CaGa2As2 (P63/mmc), at 300 K by DFT (r2SCAN) => lattice thermal conductivity κ_L in the a direction 8.0 W m-1 K-1, LTC along the b-axis 8.0 W m-1 K-1, lattice thermal conductivity along [001] 5.9 W m-1 K-1
WHfCaO6 (P-31c), T = 600 K by DFT (r2SCAN) => lattice thermal conductivity κ_L in the a direction 2.8 W m-1 K-1, LTC along the b-axis 2.8 W m-1 K-1, lattice thermal conductivity along [001] 1.4 W m-1 K-1
SnMnTeO6 (P-31c), T = 600 K by r²SCAN+U => lattice thermal conductivity κ_L in the a direction 4.4 W m-1 K-1, LTC along the b-axis 4.4 W m-1 K-1, lattice thermal conductivity along [001] 2.5 W m-1 K-1
Sc2Se2S (C2/m), T = 600 K by DFT (r2SCAN) => lattice thermal conductivity 2.2 W m-1 K-1, lattice thermal conductivity without isotope scattering 2.2 W m-1 K-1, lattice thermal conductivity at a grain size of 100 nm 1.8 W m-1 K-1, lattice contribution to the thermal diffusivity 1.3 mm²/s, constant-volume heat capacity 1.75 MJ/(m³ K), heat-capacity-weighted anharmonic linewidth-to-frequency ratio in percent 3.6
CrGdTeO6 (P-31c), T = 300 K by r²SCAN+U => lattice thermal conductivity κ_L in the a direction 11 W m-1 K-1, LTC along the b-axis 11 W m-1 K-1, lattice thermal conductivity along [001] 8.9 W m-1 K-1
potassium dithioferrate (KFeS2) (C2/c), T = 300 K by DFT (r2SCAN) => lattice thermal conductivity κ_L in the a direction 1.0 W m-1 K-1, LTC along the b-axis 0.56 W m-1 K-1, lattice thermal conductivity along [001] 3.0 W m-1 K-1
tantalum arsenide (TaAs) (I41md), T = 600 K by DFT (r2SCAN) (remark: metallic, and in good metals electrons carry most of the heat; the lattice part leaves out scattering by electrons, so may be too high) => lattice thermal conductivity 16 W m-1 K-1, lattice thermal conductivity without isotope scattering 16 W m-1 K-1, lattice thermal conductivity at a grain size of 100 nm 8.9 W m-1 K-1, lattice contribution to the thermal diffusivity 6.7 mm²/s, constant-volume heat capacity 2.34 MJ/(m³ K), heat-capacity-weighted anharmonic linewidth-to-frequency ratio in percent 0.62
KCr3Se3 (P63/m), at 300 K by DFT (r2SCAN) => lattice thermal conductivity 2.1 W m-1 K-1, lattice thermal conductivity without isotope scattering 2.2 W m-1 K-1, lattice thermal conductivity at a grain size of 100 nm 1.7 W m-1 K-1, lattice contribution to the thermal diffusivity 1.3 mm²/s, constant-volume heat capacity 1.70 MJ/(m³ K), heat-capacity-weighted anharmonic linewidth-to-frequency ratio in percent 1.9
strontium magnesium molybdate double perovskite (P21/c), T = 600 K by DFT (r2SCAN) => lattice thermal conductivity 1.7 W m-1 K-1, lattice thermal conductivity without isotope scattering 1.7 W m-1 K-1, lattice thermal conductivity at a grain size of 100 nm 1.6 W m-1 K-1, lattice contribution to the thermal diffusivity 0.54 mm²/s, constant-volume heat capacity 3.14 MJ/(m³ K), heat-capacity-weighted anharmonic linewidth-to-frequency ratio in percent 7.2
GaMgAgF6 (P-31c), T = 300 K by DFT (r2SCAN) => lattice thermal conductivity κ_L in the a direction 2.4 W m-1 K-1, LTC along the b-axis 2.4 W m-1 K-1, lattice thermal conductivity along [001] 1.1 W m-1 K-1
BaCuSe2O6 (C2/c), T = 300 K by DFT (r2SCAN) => lattice thermal conductivity 1.6 W m-1 K-1, lattice thermal conductivity without isotope scattering 1.6 W m-1 K-1, lattice thermal conductivity at a grain size of 100 nm 1.4 W m-1 K-1, lattice contribution to the thermal diffusivity 0.81 mm²/s, constant-volume heat capacity 1.94 MJ/(m³ K), heat-capacity-weighted anharmonic linewidth-to-frequency ratio in percent 3.6
NdSF (P4/nmm), at 300 K by DFT (r2SCAN) => lattice thermal conductivity κ_L in the a direction 5.9 W m-1 K-1, LTC along the b-axis 5.9 W m-1 K-1, lattice thermal conductivity along [001] 5.0 W m-1 K-1